Zr6Zn7 (#166)
functional: r²SCAN
volume of the conventional unit cell (hexagonal axes): 689.8 Å³
number of atoms in the cell: 39
volume per atom: 17.69 Å³

MgLaCu2 (#194)
functional: PET-OMAD-S (machine-learned potential)
volume of the conventional unit cell (Z = 2): 160.0 Å³